{"formula": "zircon-type scandium vanadate", "case": "(310) face", "xc": "DFT-r2SCAN", "γ_surf [J/m²]": 0.8}
{"formula": "LaBN2", "sg": "P-1", "case": "(010) face, N-terminated, with B beneath", "xc": "DFT-r2SCAN", "γ_surf [J/m²]": 1.4}